Computed values

Task: estimate the the RPA on formation and cohesion (on r²SCAN's orbitals) result for CuCdVO4 (space group Cmcm).
Answer: RPA formation energy -1.69 eV atom⁻¹

Task: estimate the the RPA on formation and cohesion (on r²SCAN's orbitals) result for L10 CoPt (space group P4/mmm) (remark: from ferromagnetic hcp Co).
Answer: RPA formation energy -0.117 eV atom⁻¹

Q: What does the RPA on formation and cohesion (on r²SCAN's orbitals) give for copper(I) telluride (space group Fm-3m)?
A: The RPA formation energy is -0.02 eV atom⁻¹ and the RPA atomization energy per atom is 2.93 eV atom⁻¹.
Experiment gives Cu2Te (hexagonal, P6/mmm) a formation enthalpy of -41.8 kJ/mol (298 K). Experiment gives Cu2Te (phase not stated) a cohesive energy of 3.18 eV per atom (heats of formation).